DFT results

## CrVO4-type FePO4, P 2p XPS peak, reference: CoP, in space group 62
DFT-r2SCAN results
binding energy EB (E_VBM = 0): 130.91 eV
core-electron binding energy shift (ΔCEBE): 1.41 eV
initial-state term of the binding energy shift ΔEB: -0.78 eV
final-state part of the XPS binding energy shift: 2.18 eV

## perovskite CaSnO3, O 1s XPS peak, reference: IrO2, in space group 136
DFT-r2SCAN results
binding energy EB (E_VBM = 0): 527.72 eV
core-electron binding energy shift (ΔCEBE): -2.28 eV
initial-state term of the binding energy shift ΔEB: -3.98 eV
final-state part of the XPS binding energy shift: 1.70 eV

## h-BN (P63/mmc), N 1s core level, reference: TiN, in space group 225
DFT-r2SCAN results
binding energy EB (E_VBM = 0): 396.37 eV
core-electron binding energy shift (ΔCEBE): -0.80 eV
initial-state term of the binding energy shift ΔEB: -3.06 eV
final-state part of the XPS binding energy shift: 2.26 eV

## wolframite NiWO4, W 4f XPS peak, reference: tungsten, in space group 229
DFT-r2SCAN results
binding energy EB (E_VBM = 0): 33.29 eV
core-electron binding energy shift (ΔCEBE): 1.89 eV
initial-state term of the binding energy shift ΔEB: 0.71 eV
final-state part of the XPS binding energy shift: 1.19 eV

## SrNb2V2O11 (Cm), Nb 3d5/2 XPS peak
DFT-HSE06 results
binding energy EB (E_VBM = 0): 203.23 eV

## Zr3SiO8 (I-42m), Si 2p core level, reference: silicon, in space group 227
DFT-r2SCAN results
binding energy EB (E_VBM = 0): 99.43 eV
core-electron binding energy shift (ΔCEBE): 0.64 eV
initial-state term of the binding energy shift ΔEB: -1.13 eV
final-state part of the XPS binding energy shift: 1.77 eV

## cubic GeTe (Fm-3m), Te 3d5/2 XPS peak
DFT-HSE06 results
binding energy EB (E_VBM = 0): 569.58 eV

## Ga3AlO6 (R-3), O 1s core level
DFT-HSE06 results
binding energy EB (E_VBM = 0): 526.89 eV

## NbRuSb half-Heusler, Ru 3d XPS peak, reference: ruthenium, in space group 194
DFT-r2SCAN results
binding energy EB (E_VBM = 0): 279.27 eV
core-electron binding energy shift (ΔCEBE): -0.73 eV
initial-state term of the binding energy shift ΔEB: -1.23 eV
final-state part of the XPS binding energy shift: 0.50 eV

## Gd2Si2O7 (Pnma), O 1s core level, reference: IrO2, in space group 136
DFT-r2SCAN results
binding energy EB (E_VBM = 0): 528.57 eV
core-electron binding energy shift (ΔCEBE): -1.43 eV
initial-state term of the binding energy shift ΔEB: -3.81 eV
final-state part of the XPS binding energy shift: 2.39 eV

## WMoS4 (Amm2), W 4f XPS peak, reference: tungsten, in space group 229
DFT-r2SCAN results
binding energy EB (E_VBM = 0): 32.23 eV
core-electron binding energy shift (ΔCEBE): 0.83 eV
initial-state term of the binding energy shift ΔEB: 0.57 eV
final-state part of the XPS binding energy shift: 0.27 eV

## Ca2Nb2O7 (Fd-3m), O 1s XPS peak, reference: IrO2, in space group 136
DFT-r2SCAN results
binding energy EB (E_VBM = 0): 528.76 eV
core-electron binding energy shift (ΔCEBE): -1.24 eV
initial-state term of the binding energy shift ΔEB: -2.48 eV
final-state part of the XPS binding energy shift: 1.24 eV